1. TiFe3Al2 (P4/mmm): HSE06 (remark: another spin order may be lower) net magnetic moment 2.31 μB per formula unit
2. MnC2N2S2 (P-1): r²SCAN+rVV10 total magnetic moment per formula unit 0.00 μB
3. Ba3Ru2TaO9 (P6_3/mmc): r²SCAN (remark: the magnetic order is undecided) net magnetic moment 1.00 μB per formula unit
4. arsenenic acid (P1): r²SCAN total spin moment 0.00 μB/formula unit
5. Pb2Mn2Si2O9 (C222_1): PBE+U (remark: another spin order may be lower) magnetic moment per formula unit 8.00 μB
6. Ni4MnCu3 (I4/mmm): PBE (remark: another spin order may be lower) magnetic moment 4.75 μB per formula unit
7. Fe3B2 (Pnma): PBE magnetic moment per formula unit 4.29 μB
8. CrIr3Si4 (R3): PBE (remark: another spin order may be lower) magnetic moment 0.61 μB per formula unit